DFT results

| compound | space group | case | theory | remark | result |
|---|---|---|---|---|---|
| monoclinic Rb2SrCu3F12 | No. 12 | - | r2SCAN | - | shortest Cu–F distance 1.86 Å; shortest Sr–F distance 2.47 Å; shortest Rb–F distance 2.74 Å |
| beta-Si3N4 | P63/m | Al on Si's site next to interstitial H | HSE06 | shallow levels aren't counted | max. stable charge state 0 e; minimum stable charge -2 e |
| Sr2CoUO6 | P21/c | at 600 K | r2SCAN+U | - | phononic part of the thermal conductivity 1.9 W/m-K; κ_lat without phonon-isotope scattering 1.9 W/m-K; κ_ph with boundary scattering for 100 nm grains 1.7 W/m-K; thermal diffusivity of the lattice 0.67 mm²/s; C_V per unit volume 2.85 MJ/(m³ K); heat-capacity-weighted anharmonic phonon linewidth as a percentage of frequency 7.3 |
| orthorhombic WPt2 | No. 63 | - | r2SCAN | - | imaginary part of the interband dielectric function at 3 eV 32; imaginary part of the interband dielectric function at 5 eV 12 |
| melilite-type Eu2Be2SiO7 | - | - | r2SCAN | - | saturation magnetization 1.06 T |
| MnGaSe3 | C2/m | - | HSE06 | - | computed E_g (direct) 0.65 eV |
| amorphous Sb21As10Se69 | - | - | r2SCAN+rVV10 | a learned potential made the glass | constant-volume specific heat (harmonic approximation, 500 K) 0.281 J g⁻¹ K⁻¹; constant-volume specific heat (harmonic approximation, 600 K) 0.282 J g⁻¹ K⁻¹ |
| orthorhombic LiAsF6·H2O | No. 74 | - | HSE06 | - | computed E_g (direct) 7.08 eV |
| monoclinic Sr3Al2P4 | No. 15 | P_Al | DD-RSH-CAM | further charges may be stable | charge-state transition level (+2/0) referenced to the VBM 0.93 eV; charge-state transition level (+2/0) under the CBM 1.24 eV; charge-state transition level (0/-2) referenced to the VBM 1.76 eV; charge-state transition level (0/-2) under the CBM 0.42 eV |
| melt-quenched amorphous In2O3-SnO2-ZnO-Ga2O3 (31.9 mol% In2O3, 27.8 mol% ZnO and 6.9 mol% Ga2O3, balance SnO2) | - | - | r2SCAN+rVV10 | a learned potential made the glass | amorphous limit of thermal conductivity (Cahill–Pohl) at 300 K 0.90 W/m-K; Cahill-Pohl lower limit to the thermal conductivity at high T 1.0 W/m-K; longitudinal wave velocity 4.98 km/s; transverse acoustic velocity 2.47 km/s |
| GaNbO4 | C2/m | +1.5% biaxial strain in the (001) plane, other dimensions held | PBEsol | - | lowest zone-centre optic mode frequency (negative when imaginary) 98.86 cm-1; ε_∞ (isotropic average) 4.617; zero-frequency electronic refractive index (directional average) 2.149 |
| trigonal Ca2H3Cl | No. 164 | - | r2SCAN | - | EFG V_zz (Ca) 2.17 ×10²¹ V/m²; calcium electric field gradient (EFG) asymmetry parameter 0.00; abs(C_Q) for Ca 2.14 MHz; highest Ca NQR frequency 0.459 MHz; EFG V_zz (Cl) 0.96 ×10²¹ V/m²; chlorine electric field gradient (EFG) asymmetry parameter 0.00 |